Calculated properties

KSbP2S6 (P1, no. 1)
functional: DFT-r2SCAN
high-frequency dielectric constant ε_∞ (r2SCAN): 4.76

ZB GaAs
functional: DFT-r2SCAN
high-frequency dielectric constant ε_∞ (r2SCAN): 11.64
lab value: electronic permittivity 10.9 (cubic)

Na3BiO(OH)4·2H2O (P-1, no. 2)
functional: DFT-r2SCAN
high-frequency dielectric constant ε_∞ (r2SCAN): 2.76

Ga4Sb2S9 (P2_1/m, no. 11)
functional: DFT-r2SCAN
high-frequency dielectric constant ε_∞ (r2SCAN): 7.63